First-principles data

compound  space group  theory  Mn²⁺ luminescence energy from r2SCAN+U [eV]
LiZnCl3  #148  r2SCAN+U, scaled to measurement  1.96
Mg2CdSe3  #9  r2SCAN+U, scaled to measurement  2.33
MgZr2O5  Cmcm  r2SCAN+U, scaled to measurement  1.88